crystal & symmetry & theory & result \\
\hline
Ta2 Te3 & C2/m, no. 12 & rev-vdW-DF2 & cell volume (20 atoms) 524.2 Å³ \\
Mo3 Nb1 & R-3m, no. 166 & DFT (PBE) & cell volume (hexagonal axes, Z = 3) 197.1 Å³; volume per atom 16.43 Å³ \\
TbPtSb & F-43m & DFT (PBEsol) & cell volume 279.6 Å³; number of atoms in the cell 12 \\
B1 Mg3 Pt5 & P-62m, no. 189 & DFT (r2SCAN) & cell volume 131.1 Å³; number of atoms in the cell 9 \\